First-principles data

DFT-r2SCAN gives Ca2Pd2Al [C2/c] a total spin moment of 0.00 μB/formula unit. DFT-HSE06 predicts that CdO [Fm-3m] has a magnetic moment per formula unit of 0.00 μB. DFT-HSE06 gives RbSrTaO4 [P4/nmm] a net magnetic moment of 0.00 μB/formula unit. rSCAN gives ScBiFe2O6 [R3] a total spin moment of 0.00 μB per formula unit. DFT-r2SCAN gives CaTa2C3 [P-3m1] a magnetic moment of 0.00 μB/formula unit. r²SCAN+U gives RaVOF4 [Fdd2] a magnetic moment of 1.00 μB/formula unit. DFT-PBEsol predicts that tungsten diboride [Cmcm] has a net moment per formula unit of 0.00 μB. optB86b-vdW gives W2SiS6 [Aem2] a magnetic moment per formula unit of 0.00 μB.